rVV10 run on trigonal ZrPtS₂Se₂ (P3m1, no. 156) finished: unit cell volume (Z = 1) = 136.0 Å³
PET-OMat-S (machine-learned potential) run on monoclinic Na₄SiCN₄ (C2/m, no. 12) (remark: doubtful: the cell isn't fully relaxed) finished: unit cell volume (Z = 2) = 299.0 Å³
PBEsol run on orthorhombic Ti₂CrCN₂ (Fmm2, no. 42) finished: unit cell volume (Z = 4) = 220.1 Å³
r²SCAN run on cubic MgAuCuSn (F4̄3m, no. 216) finished: unit cell volume = 284.1 Å³, number of atoms in the cell = 16, volume per atom = 17.76 Å³
r²SCAN+rVV10 run on monoclinic Tl₂Ca₂USe₆ (C2/m, no. 12) finished: unit cell volume (22 atoms) = 670.8 Å³
r²SCAN run on monoclinic Co₃RuSb₈ (P2/m, no. 10) finished: unit cell volume = 245.5 Å³, number of formula units Z = 1
LDA run on rhombohedral La₃Zn₃SiGe₂ (R32, no. 155) finished: unit cell volume (hexagonal axes, 27 atoms) = 585.5 Å³, volume per atom = 21.69 Å³
PBEsol run on Co5NiGa6 (Cmmm) finished: unit cell volume = 277.2 Å³, number of atoms in the cell = 24